First-principles data

| Crystal | Space group | System | Functional | Remark | Result |
|---|---|---|---|---|---|
| monoclinic K2Np2VS6 | C2/m, monoclinic | - | r²SCAN+rVV10 | - | hole mass (along b) 6.8 m_e; hole mass (at 5° from a) 8.1 m_e; hole mass (at 5° from the normal to the ab plane) 16 m_e |
| tetragonal Y2MgPt4Ga3 | P-4m2, tetragonal | - | r2SCAN | - | permittivity at 633 nm (ε1) -6.3; permittivity at 633 nm (ε2) 11 |
| cubic Ba2ZrSnO6 | Fm-3m, cubic | - | PBEsol | - | bulk modulus 160 GPa |
| monoclinic BaP3 | C2/m, monoclinic | - | PBEsol | - | volume 23.8 Å³/atom |
| MgCu2SiS2Se2 | Fmm2 | - | HSE06 | without LO-TO splitting | highest zone-center phonon 482 cm-1 |
| orthorhombic Li2SrGeSe2S2 | Fmm2, orthorhombic | - | PBEsol | - | volume 21.8 Å³/atom |
| monoclinic IrCl4F6 | P21/c, monoclinic | Ir-193 Mossbauer data | r²SCAN+rVV10 | - | isomer shift against Ir metal (Ir) 0.31 mm/s |
| trigonal Sc2Pd4Sn3 | P-3m1, trigonal | - | r2SCAN | - | elastic constant (C11) 171 GPa; elastic constant (C12) 105 GPa; elastic constant (C13) 73.1 GPa; elastic constant (C33) 209 GPa; elastic constant (C44) 11.9 GPa; elastic constant (C14) 17.4 GPa |
| Sc3AsTe3 | P21/m | holes | r²SCAN+SOC | The undoped crystal's own electrons and holes change the coefficient by 10 μV/K or more up to 10²⁰ per cm³ at 300 K, up to 10²¹ at 600 K and up to 10²¹ at 900 K, and the second set's often at heavier doping and lower temperature too. Those values, of which some even have their sign reversed, hang on the overlap, and on giving electrons and holes the same relaxation time. r2SCAN can close a real gap | highest power factor over relaxation time (300 K) 1.1 ×10¹⁰ W/(m K² s); highest power factor over relaxation time (600 K) 1.3 ×10¹⁰ W/(m K² s); highest power factor over relaxation time (900 K) 0.94 ×10¹⁰ W/(m K² s) |
| (010) orthorhombic HgZn2Se3 surface | Imm2, orthorhombic | - | r²SCAN+rVV10 | - | surface energy 0.44 J/m2 |
| MgZnSi2P4 | I-4 | - | PET-OMat-S (machine-learned potential) | - | volume 20.3 Å³/atom |
| rhombohedral Ag7ScF12 | R-3, rhombohedral | - | r2SCAN | - | log moment slope with log volume 0.00; hydrostatic bulk modulus 52.8 GPa |
| monoclinic RbCoScS3 | P21/m, monoclinic | - | r2SCAN | - | electron mass (along b) 1.4 m_e; electron mass (at 12° from the normal to the ab plane) 10 m_e; electron mass (at 12° from a) 34 m_e |
| AgHBr3 | P-1 | - | r2SCAN | - | r2SCAN gap without the coupling 1.40 eV |
| KAgH2F4 | I422 | - | vdW-DF2 | - | formation energy -2.01 eV/atom |
| (001) monoclinic Ge(SeO3)2 surface | P21/c, monoclinic | top layer O, then Se, from the bulk band edges | HSE06 | - | surface ionization energy 8.08 eV |